DFT results

With r²SCAN+D4, we obtain for Ag(C3H4N2)2(BF4) (P-1) a computed VBM–CBM gap of 3.78 eV.
Calculations on Ba3Au2Sn4 (C2/m) with r2SCAN yield a ħω_p (intraband, unscreened) of 2.19 eV, a smallest principal Drude plasma energy ħω_p of 1.27 eV, a lowest plasmon excitation energy of 10.30 eV, a solar-weighted absorptance of an optically thick sample of 55 %, a luminous transmittance T_lum for a 10 nm thin film of 37 % and a width of the hyperbolic region of 0.00 eV.
Calculations on Be2Sn2PAs3 (C2) (biaxial ε∥ = -1.5%, (001) plane) with PBEsol yield a lowest ω_opt(Γ) (< 0 if imaginary) of 77.50 cm⁻¹.
Calculations on the zinc tin oxide ZnSnO2 (Pbca) with r²SCAN with independent particles and HSE06's gap, at long wavelengths yield an IPA birefringence Δn(0) in the static limit of 0.034 and an index of refraction n(λ → ∞) at the independent-particle level of 2.14.
Calculations on the Ru-Ir-Ga compound RuIr4Ga5 (P4/mmm) with r2SCAN yield a spectral reflectance R(λ) at 450 nm of 42 %, a spectral reflectance R(λ) at 550 nm of 44 %, a spectral reflectance R(λ) at 633 nm of 48 % and a spectral reflectance R(λ) at 650 nm of 49 %.
With PBEsol, we obtain for the (110) facet of Co5GeSi4 (P4/m) (4.5 Å thick film) a work function φ of 4.79 eV.
Calculations on rock-salt CdTe (Fm-3m) with r²SCAN-L yield an average DOS within approximately ±0.4 eV of the Fermi level of 0.447 states/eV per atom.
With r2SCAN, we obtain for the strontium calcium bismuth oxide Sr2CaBiO6 (C2/m) a formation energy from the elements of -2.22 eV per atom.
Calculations on cubic perovskite SrNbO3 (Pm-3m) with r2SCAN yield a plasma energy (minimum over polarisation directions) of 4.81 eV, a middle principal plasma frequency normalised by the highest of 1, a solar absorptance of a flat surface of 34 %, a visible light transmission (VLT) at 10 nm film thickness of 97 %, a plasmonic FOM (−Re ε/Im ε) at 633 nm of 5.25 and a reflectivity at 633 nm of 83 %.
Calculations on the (001) facet of Ge9Se16F4 (P1) with r²SCAN+rVV10 (remark: from the mean of two unlike faces) yield a surface electron affinity Eea calculated with a semilocal XC functional of 5.03 eV and a VBM depth below vacuum (semi-local functional) of 6.93 eV.
With r2SCAN, we obtain for CaMg2AsP (P3m1) a dE_g/dP of -24.0 meV/GPa, a computed derivative of the band gap with respect to ln V of 1.39 eV and a bulk modulus of elasticity of 57.7 GPa.
Calculations on the La-Rh-Sn compound LaRh3Sn2 (P6mm) with r2SCAN yield a ρλ along the worst axis of 29.8 ×10⁻¹⁶ Ω m².
With r2SCAN, we obtain for the potassium barium copper sulfide K3BaCu7S6 (C2/m) a vibrational free energy at 50 K of 29 meV per atom, a vibrational free energy at 100 K of 24 meV per atom, a vibrational free energy at 200 K of 3 meV per atom, a vibrational free energy at 298 K of -29 meV per atom, a vibrational free energy at 600 K of -171 meV per atom and a vibrational free energy at 1000 K of -419 meV per atom.
With r2SCAN, we obtain for HgSnTeO6 (P-31c) a V/N of 13.3 Å³/atom.
Calculations on the Y-Mo-Ru compound Y2MoRu3 (R-3m) with r2SCAN yield an ε′(633 nm) of -0.19 and an ε″(633 nm) of 32.
Calculations on the magnesium scandium chloride Mg2ScCl6 (P-1) with HSE06 yield a computed minimum direct energy gap of 1.65 eV.
With r2SCAN, we obtain for the lanthanum iron tin carbide La2Fe2Sn2C (C2/m) an absolute value of the spin moment μS at the Fe site (SOC included) of 2.20 μ_B.
Calculations on the Mo-W-Co-Ni compound Mo2WCo5Ni4 (Pmm2) (under 2 GPa) with vdW-DF-C09 yield an average DOS within approximately ±0.4 eV of the Fermi level of 1.130 states/eV per atom.
With PBEsol+DMFT at 600 K with a fixed double counting, paramagnetic, we obtain for the tantalum niobium iron silicide TaNb4Fe4Si4 (I4/m) (double counting: fixed, bands: pbesol, kelvin: 600) a band gap of the paramagnetic state from DMFT of 0.0 eV, a mass enhancement m*/m from DFT+DMFT of 2.04, a γ per formula unit (DMFT) of 54.1 mJ/(mol K²), a max. long-lived local moment mz (DMFT, PM phase) of 0.95 μ_B and a largest instantaneous local magnetic moment along one axis from DMFT of 2.00 μ_B.
With r2SCAN, we obtain for Ag7Au5 (Pmm2) a DOS(EF) of 0.26 per eV per atom.
With r²SCAN+rVV10 shifted to the HSE06 gap, we obtain for Rb2NaScBr6 (Fm-3m) an energy at which direct absorption first reaches 10 per micrometre of 4.90 eV, an α at 589 nm (direct transitions only) of 0.00 per μm and an ideal PCE at 0.5 μm absorber thickness (direct transitions only) of 0.0 %.
With PBEsol, we obtain for La2Cr2CSi2 (I4/mmm) an elastic stiffness constant C33 of 54.79 GPa, an elastic stiffness constant C44 of 35.22 GPa, a Voigt-Reuss-Hill Poisson ratio ν_VRH of 0.172, a vL (polycrystal) of 4.729 km/s, a polycrystalline transverse sound velocity of 2.976 km/s and an elastic Debye temperature θD of 373.6 K.
With r2SCAN, we obtain for the potassium nickel oxide K3NiO2 (P42/mnm) a TMF of 2.0 K and an asymptotic Curie temperature of 2.0 K.
Calculations on the samarium aluminum germanide SmAlGe (I41md) with r2SCAN yield an imaginary part of the dielectric constant due to interband transitions at 0.5 eV of 60, an imaginary part of the dielectric constant due to interband transitions at 0.75 eV of 55, an imaginary part of the dielectric constant due to interband transitions at 1 eV of 44, an imaginary part of the dielectric constant due to interband transitions at 1.25 eV of 28, an imaginary part of the dielectric constant due to interband transitions at 1.5 eV of 25 and an imaginary part of the dielectric constant due to interband transitions at 2 eV of 21.
Calculations on Bi2TeO6 (Cmce) with r2SCAN yield a median ħω of optical transitions of 7.382 eV.
With r2SCAN, we obtain for SrCaBN2Cl (P21/m) a formation energy from the elements of -1.73 eV per atom.
With r2SCAN, we obtain for the Ni-Cu compound Ni5Cu7 (C2/m) a n(Ni 3d) per atom summed over filled states of 8.9, a DOS-weighted average of E − EF over occupied Ni 3d states of -1.71 eV, a n(Cu 3d) per atom summed over filled states of 9.8 and a DOS-weighted average of E − EF over occupied Cu 3d states of -3.00 eV.
With r2SCAN, we obtain for TbSF (P4/nmm) a static dielectric constant κ of 15.1.
Calculations on the lanthanum yttrium platinum germanide La2YPt3Ge4 (P-4m2) with r2SCAN yield a spectral reflectance R(λ) at 450 nm of 46 %, a spectral reflectance R(λ) at 550 nm of 45 %, a spectral reflectance R(λ) at 633 nm of 50 % and a spectral reflectance R(λ) at 650 nm of 51 %.
With MACE-MPA-0 (machine-learned potential), we obtain for AuZn5 (P-62m) a lowest ω_opt(Γ) (< 0 if imaginary) of 61.78 cm⁻¹.
Calculations on Pm-3m HoRh(110) on Fm-3m PbSe(100) with r²SCAN+rVV10 yield a shortest film–substrate distance of 2.56 Å.
With r2SCAN, we obtain for AuGaGe (F-43m) a Bader partial charge averaged over Au sites of -0.93 e, a Bader partial charge averaged over Ga sites of 0.61 e and a Bader partial charge averaged over Ge sites of 0.32 e.